Calculated properties

vdW-DF2 gives Al7P4Sb2As [P1] a cell volume V of 345.3 Å³ and a number of formula units Z of 1.
r2SCAN+U+rVV10 gives MnCo2ZnO4 [R-3m] a unit cell volume (hexagonal axes, Z = 3) of 237.8 Å³.
HSEsol predicts that Mo3Sb7 [Im-3m] has a cell volume (40 atoms) of 850.8 Å³.
GGA-PBEsol predicts that KAcSe2 [R-3m] has a volume of the conventional unit cell (hexagonal axes) of 401.8 Å³, a number of atoms in the cell of 12 and a volume per atom of 33.48 Å³.
rVV10 predicts that CdZnN4F4 [C2/m] (remark: doubtful: the cell isn't fully relaxed) has a unit cell volume of 303.1 Å³ and a number of formula units Z of 2.
SCAN predicts that In5AuLa [P4/mmm] has a cell volume (Z = 1) of 175.6 Å³ and a volume per atom of 25.09 Å³.
PET-OMAD-S (machine-learned potential) gives Hf3Sc2YC3N3 [Cm] a unit cell volume (24 atoms) of 295.6 Å³.
HSE gives Zn2Ge2SbP3 [C2] a conventional cell volume of 352.0 Å³ and a number of formula units Z of 2.